First-principles data

Crystal, Space group, Functional, Result
PdAg2Au3, P21/m, DFT (r2SCAN), worst-axis ρ_0λ 14.0 ×10⁻¹⁶ Ω m²
La2Pd7Al12, P-6, DFT (r2SCAN), worst-axis ρ_0λ 59.4 ×10⁻¹⁶ Ω m²
CoRhSn4, "I4/mcm, tetragonal", DFT (r2SCAN), worst-axis ρ_0λ 35.2 ×10⁻¹⁶ Ω m²
ordered Ta2.5Nb0.5Ru2, "C2/m, monoclinic", DFT (r2SCAN), worst-axis ρ_0λ 22.2 ×10⁻¹⁶ Ω m²
Ni2Rh3Pt3, "Pmmm, orthorhombic", DFT (r2SCAN), worst-axis ρ_0λ 7.10 ×10⁻¹⁶ Ω m²; transport spin polarization 11 %
LaRuAsF, "P4/nmm, tetragonal", DFT (r2SCAN), worst-axis ρ_0λ 65.2 ×10⁻¹⁶ Ω m²; transport spin polarization 4 %
Ir3Sn4, "R-3m, rhombohedral", DFT (r2SCAN), worst-axis ρ_0λ 51.9 ×10⁻¹⁶ Ω m²